According to r²SCAN, RhCePO (space group No. 129) has a unit cell volume (8 atoms) of 128.6 Å³ and a volume per atom of 16.07 Å³.
At the SCAN+rVV10 level, In2Pt3W (space group No. 123) shows a volume of the conventional unit cell of 97.51 Å³, a number of formula units Z of 1 and a volume per atom of 16.25 Å³.
At the rev-vdW-DF2 level, Sb2AsTe2 (space group No. 12) shows a unit cell volume (20 atoms) of 598.0 Å³ and a volume per atom of 29.90 Å³.
According to LDA, Sr3ZrTi2O9 (space group Cmmm) has a unit cell volume of 368.6 Å³, a number of formula units Z of 2 and a volume per atom of 12.29 Å³.